Simulation summary

Task: estimate the HSE06 + SOC result for electron carriers in cooperite (platinum(II) sulfide).
Answer: Seebeck coefficient at 300 K (doping 1e+18 per cm³) -488 μV/K, Seebeck coefficient at 300 K (doping 1e+19 per cm³) -293 μV/K, Seebeck coefficient at 300 K (doping 1e+20 per cm³) -122 μV/K and Seebeck coefficient at 300 K (doping 1e+21 per cm³) -44 μV/K

Task: estimate the r²SCAN + SOC result for mobile holes (h⁺) in MoZrO<sub>5</sub> (C2/c, monoclinic).
Answer: Seebeck coefficient at 300 K (doping 1e+18 per cm³) 690 μV/K, Seebeck coefficient at 300 K (doping 1e+19 per cm³) 492 μV/K, Seebeck coefficient at 300 K (doping 1e+20 per cm³) 293 μV/K and Seebeck coefficient at 300 K (doping 1e+21 per cm³) 84 μV/K

Q: What does r²SCAN + SOC give for electron carriers in Al<sub>2</sub>CaSr<sub>5</sub>O<sub>8</sub>F<sub>2</sub> (Fmm2, orthorhombic)?
A: The Seebeck coefficient at 300 K (doping 1e+18 per cm³) is -384 μV/K, the Seebeck coefficient at 300 K (doping 1e+19 per cm³) is -195 μV/K, the Seebeck coefficient at 300 K (doping 1e+20 per cm³) is -60 μV/K and the Seebeck coefficient at 300 K (doping 1e+21 per cm³) is -48 μV/K.

Task: estimate the r²SCAN + SOC result for electrons in CaSi2B2O8 (P-1).
Answer: Seebeck coefficient at 300 K (doping 1e+18 per cm³) -493 μV/K, Seebeck coefficient at 300 K (doping 1e+19 per cm³) -298 μV/K, Seebeck coefficient at 300 K (doping 1e+20 per cm³) -130 μV/K and Seebeck coefficient at 300 K (doping 1e+21 per cm³) -47 μV/K

Task: estimate the HSE06 + SOC result for mobile holes (h⁺) in BaTeS<sub>3</sub> (Pnma, orthorhombic).
Answer: Seebeck coefficient at 300 K (doping 1e+18 per cm³) 612 μV/K, Seebeck coefficient at 300 K (doping 1e+19 per cm³) 414 μV/K, Seebeck coefficient at 300 K (doping 1e+20 per cm³) 227 μV/K and Seebeck coefficient at 300 K (doping 1e+21 per cm³) 77 μV/K

Task: estimate the HSE06 + SOC result for electron carriers in MgPSe<sub>2</sub>S (C2/m, monoclinic).
Answer: Seebeck coefficient at 300 K (doping 1e+18 per cm³) -581 μV/K, Seebeck coefficient at 300 K (doping 1e+19 per cm³) -383 μV/K, Seebeck coefficient at 300 K (doping 1e+20 per cm³) -193 μV/K and Seebeck coefficient at 300 K (doping 1e+21 per cm³) -52 μV/K

Task: estimate the r²SCAN + SOC result for mobile holes (h⁺) in CsAgN<sub>2</sub>O<sub>6</sub> (C2/m, monoclinic) (remark: The holes are so heavy that they may hop rather than move in bands, which the calculation assumes).
Answer: Seebeck coefficient at 300 K (doping 1e+18 per cm³) 796 μV/K, Seebeck coefficient at 300 K (doping 1e+19 per cm³) 598 μV/K, Seebeck coefficient at 300 K (doping 1e+20 per cm³) 399 μV/K and Seebeck coefficient at 300 K (doping 1e+21 per cm³) 196 μV/K

Task: estimate the HSE06 + SOC result for mobile holes (h⁺) in SrLiSbS<sub>3</sub> (P2<sub>1</sub>/c, monoclinic).
Answer: Seebeck coefficient at 300 K (doping 1e+18 per cm³) 550 μV/K, Seebeck coefficient at 300 K (doping 1e+19 per cm³) 353 μV/K, Seebeck coefficient at 300 K (doping 1e+20 per cm³) 172 μV/K and Seebeck coefficient at 300 K (doping 1e+21 per cm³) 63 μV/K

Task: estimate the HSE06 + SOC result for electron carriers in WMg<sub>2</sub>O<sub>5</sub> (Cmcm, orthorhombic).
Answer: Seebeck coefficient at 300 K (doping 1e+18 per cm³) -547 μV/K, Seebeck coefficient at 300 K (doping 1e+19 per cm³) -350 μV/K, Seebeck coefficient at 300 K (doping 1e+20 per cm³) -167 μV/K and Seebeck coefficient at 300 K (doping 1e+21 per cm³) -48 μV/K

Task: estimate the r²SCAN + SOC result for electron carriers in orthorhombic perovskite potassium cadmium fluoride.
Answer: Seebeck coefficient at 300 K (doping 1e+18 per cm³) -404 μV/K, Seebeck coefficient at 300 K (doping 1e+19 per cm³) -213 μV/K and Seebeck coefficient at 300 K (doping 1e+20 per cm³) -68 μV/K

Task: estimate the r²SCAN + SOC result for mobile holes (h⁺) in double perovskite BiKCs<sub>2</sub>F<sub>6</sub>.
Answer: Seebeck coefficient at 300 K (doping 1e+18 per cm³) 732 μV/K, Seebeck coefficient at 300 K (doping 1e+19 per cm³) 534 μV/K, Seebeck coefficient at 300 K (doping 1e+20 per cm³) 336 μV/K and Seebeck coefficient at 300 K (doping 1e+21 per cm³) 146 μV/K

Q: What does HSE06 + SOC give for electron carriers in GaSe<sub>2</sub> (P-1, triclinic)?
A: The Seebeck coefficient at 300 K (doping 1e+18 per cm³) is -377 μV/K, the Seebeck coefficient at 300 K (doping 1e+19 per cm³) is -192 μV/K, the Seebeck coefficient at 300 K (doping 1e+20 per cm³) is -74 μV/K and the Seebeck coefficient at 300 K (doping 1e+21 per cm³) is -22 μV/K.